When jalpaite (CuAg$_3$S$_2$) is calculated with r2SCAN+rVV10, the cell volume V is 845.3 Å³ and the number of formula units Z is 8.

When Co$_5$LiO$_8$ in Pmna is calculated with PBE+U, the cell volume V is 263.8 Å³, the number of atoms in the cell is 28 and the volume per atom is 9.420 Å³.

We ran PBEsol on NbCo3 in I4/mmm and found that its cell volume V (Z = 2) is 93.59 Å³.

We ran r2SCAN+U+rVV10 on HfMnCl$_6$ in P$\bar{3}$1c and found that its cell volume V (16 atoms) is 406.7 Å³.

We ran r2SCAN on La$_4$NaK$_3$O$_8$ in R$\bar{3}$m and found that its cell volume V (hexagonal axes) is 860.6 Å³ and its number of atoms in the cell is 48.

When CuK$_4$RbAs$_2$ in R$\bar{3}$m is calculated with PET-MAD-S 1.6 (machine-learned potential), the cell volume V (hexagonal axes) is 752.3 Å³ and the number of formula units Z is 3.

When 413 MAX phase Ti$_4$AlN$_3$ is calculated with LDA, the cell volume V (Z = 2) is 172.6 Å³.

We ran rVV10 on ordered Si$_{0.5}$Ge$_{0.5}$Cl$_2$ in Pmn2$_1$ and found that its cell volume V is 336.9 Å³ and its number of atoms in the cell is 12.